Simulation summary

1. K2PdSe2 (space group Cmc21): PET-OMat-S (machine-learned potential) conventional cell volume 576.0 Å³, number of atoms in the cell 20, volume per atom 28.80 Å³
2. TaMo8 (space group I4/mmm, no. 139): SevenNet-0 (machine-learned potential) conventional cell volume (18 atoms) 291.2 Å³
3. Be5CO5 (space group Imm2, no. 44): r2SCAN conventional cell volume (Z = 4) 299.2 Å³
4. CoFe (space group R-3m, no. 166): EAM (force field) conventional cell volume (hexagonal axes) 67.76 Å³, number of atoms in the cell 6
5. ZrPd2Al (space group P6_3/mmc, no. 194): PET-OMAD-S (machine-learned potential) conventional cell volume (Z = 2) 133.9 Å³, volume per atom 16.74 Å³
6. In2S2Se (space group I4_1md, no. 109): optB88-vdW conventional cell volume 623.0 Å³, number of atoms in the cell 20
7. Tl4SnSe2S2 (space group P-1, no. 2): r²SCAN+rVV10 conventional cell volume 540.7 Å³, number of formula units Z 2, volume per atom 30.04 Å³
8. La2Ag2Hf3O10 (space group I4/mmm, no. 139): LDA conventional cell volume 459.9 Å³, number of formula units Z 2
9. RuPt3 (space group Pm-3m, no. 221): OFR2 conventional cell volume 58.70 Å³, number of atoms in the cell 4
10. ZrSnO4 (space group Cmmm): rigid-ion Morse (force field) conventional cell volume (12 atoms) 148.6 Å³, volume per atom 12.38 Å³
11. ZnCdSe2 (space group P4/mmm): PET-OMat-S (machine-learned potential) conventional cell volume (4 atoms) 87.04 Å³
12. Ta2MoSi6 (space group C222): PET-OMAD-S (machine-learned potential) conventional cell volume (Z = 2) 251.3 Å³
13. LaPtSi (space group I4_1md, no. 109): LDA conventional cell volume (12 atoms) 255.1 Å³
14. Mg2LaNbO6 (space group R3, no. 146): PBEsol conventional cell volume (hexagonal axes, Z = 3) 357.0 Å³
15. Zr4SiN3 (space group P6_3/mmc, no. 194): r2SCAN conventional cell volume 220.2 Å³, number of formula units Z 2
16. CdZn4SeTe4 (space group R3m, no. 160): HSE06 conventional cell volume (hexagonal axes) 870.4 Å³, number of formula units Z 3